HSE06 gives WTeO6 (P21/c) a computed direct band gap of 3.34 eV, a computed band gap in the presence of spin-orbit coupling of 3.33 eV and a computed Eg^dir (with SOC) of 3.34 eV.